Simulation summary

## Li₂Pt₃B in P4₃32, no. 212
r2SCAN+rVV10 results
unit-cell volume (24 atoms): 309.8 Å³

## V₃Zn in Pm3̄n, no. 223
r2SCAN results
unit cell volume (Z = 2): 110.9 Å³

## ScAgAl3 in Cmmm
r2SCAN results
unit-cell volume: 349.2 Å³
number of atoms in the cell: 20

## Ta in Im-3m
EAM (force field) results
unit cell volume: 36.02 Å³
number of atoms in the cell: 2

## Hf₁₈C₁₄Bi₆NI in P31m, no. 157
r2SCAN results
unit cell volume: 704.8 Å³
number of formula units Z: 1

## HfTiCl8 in P-1
rev-vdW-DF2 results
cell volume V: 513.7 Å³
number of formula units Z: 2

## Pb5SSe4 in Immm
PET-OMat-S (machine-learned potential) results
unit-cell volume: 588.7 Å³
number of atoms in the cell: 20
volume per atom: 29.43 Å³

## C15 YIr₂ in Fd3̄m, no. 227
revPBE results
conventional cell volume: 440.6 Å³
number of atoms in the cell: 24